DFT results

At the DFT-r2SCAN level, copper iridium oxide (CuIr₂O₅) [P2₁] shows a net spin moment of 0.12 μB per atom.
According to DFT-HSE06, CdI2-type Cl₂Ti (remark: in its own antiferromagnetic order) has a net spin moment of 0.00 μB per atom.
In the lab, Co (Im-3m) shows a saturation moment per atom of 1.41 μB (bcc). At the DFT-PBEsol level, bcc Co shows a net spin moment of 1.73 μB per atom.
According to DFT-r2SCAN, thallium gadolinium copper fluoride (TlGdCu₂F₈) [I422] has a net spin moment of 0.75 μB per atom.